formula  symmetry  theory  result
La₂MnCuN  #123  DFT-r2SCAN  magnitude of the Mn quadrupole coupling constant 129 MHz; highest nuclear quadrupole resonance frequency of manganese 38.8 MHz; EFG Vzz (Cu) 1.31 ×10²¹ V/m²; ηQ(Cu) 0.00; magnitude of the Cu quadrupole coupling constant 6.95 MHz; highest nuclear quadrupole resonance frequency of copper 3.48 MHz
NaLiCaBr4  Imma  r2SCAN+rVV10  magnitude of the Li quadrupole coupling constant 0.038 MHz; highest nuclear quadrupole resonance frequency of lithium 0.021 MHz; EFG Vzz (Ca) -0.96 ×10²¹ V/m²; ηQ(Ca) 0.10; magnitude of the Ca quadrupole coupling constant 0.947 MHz; highest nuclear quadrupole resonance frequency of calcium 0.203 MHz
BaCaAg  #107  DFT-r2SCAN  magnitude of the Ca quadrupole coupling constant 1.07 MHz; highest nuclear quadrupole resonance frequency of calcium 0.228 MHz; EFG Vzz (Ag) 1.32 ×10²¹ V/m²; ηQ(Ag) 0.00
C₉H₆BrNO  #14  r2SCAN+rVV10  magnitude of the N quadrupole coupling constant 5.93 MHz; highest nuclear quadrupole resonance frequency of nitrogen 5.53 MHz; EFG Vzz (Br) 73.7 ×10²¹ V/m²; ηQ(Br) 0.11; magnitude of the Br quadrupole coupling constant 550 MHz; highest nuclear quadrupole resonance frequency of bromine 276 MHz
C₂₀H₁₄I₂N₄O₂  #2  r2SCAN+rVV10  magnitude of the I quadrupole coupling constant 2243 MHz; highest nuclear quadrupole resonance frequency of iodine 673 MHz
Zr₂PdAl₃  #166  DFT-r2SCAN  magnitude of the Pd quadrupole coupling constant 58.2 MHz; highest nuclear quadrupole resonance frequency of palladium 17.5 MHz; EFG Vzz (Al) -1.09 ×10²¹ V/m²; ηQ(Al) 0.89; magnitude of the Al quadrupole coupling constant 3.86 MHz; highest nuclear quadrupole resonance frequency of aluminum 1.04 MHz
LiAc₄CuO₈  #65  DFT-r2SCAN  magnitude of the Cu quadrupole coupling constant 56.2 MHz; highest nuclear quadrupole resonance frequency of copper 28.1 MHz
Ca₂Pd₄Sn₃Bi  #115  DFT-r2SCAN  magnitude of the Bi quadrupole coupling constant 383 MHz; highest nuclear quadrupole resonance frequency of bismuth 63.8 MHz
CsPuGeSe₄  #2  r2SCAN+rVV10  magnitude of the Ge quadrupole coupling constant 10.8 MHz; highest nuclear quadrupole resonance frequency of germanium 1.76 MHz
BaCaGa₂Al₂  #164  DFT-r2SCAN  magnitude of the Ca quadrupole coupling constant 0.134 MHz; highest nuclear quadrupole resonance frequency of calcium 0.029 MHz; EFG Vzz (Ga) 6.07 ×10²¹ V/m²; ηQ(Ga) 0.00; magnitude of the Ga quadrupole coupling constant 25.1 MHz; highest nuclear quadrupole resonance frequency of gallium 12.6 MHz
NiAuGa  C2/m  DFT-r2SCAN  magnitude of the Ga quadrupole coupling constant 14.2 MHz; highest nuclear quadrupole resonance frequency of gallium 7.15 MHz
CaHfWO₆  #163  DFT-r2SCAN  magnitude of the O quadrupole coupling constant 0.781 MHz; highest nuclear quadrupole resonance frequency of oxygen 0.232 MHz
Sn2PoS6  P-31m  r2SCAN+rVV10  magnitude of the S quadrupole coupling constant 7.70 MHz; highest nuclear quadrupole resonance frequency of sulfur 3.99 MHz
Sc₂MgNb  #123  DFT-r2SCAN  magnitude of the Mg quadrupole coupling constant 6.67 MHz; highest nuclear quadrupole resonance frequency of magnesium 2.00 MHz; EFG Vzz (Nb) 1.76 ×10²¹ V/m²; ηQ(Nb) 0.00; magnitude of the Nb quadrupole coupling constant 13.6 MHz; highest nuclear quadrupole resonance frequency of niobium 2.27 MHz
(NH4)2MgF4  P21/c  r2SCAN+rVV10  magnitude of the Mg quadrupole coupling constant 1.68 MHz; highest nuclear quadrupole resonance frequency of magnesium 0.488 MHz
LaPtZn₂Al  #44  DFT-r2SCAN  magnitude of the Al quadrupole coupling constant 5.48 MHz; highest nuclear quadrupole resonance frequency of aluminum 1.49 MHz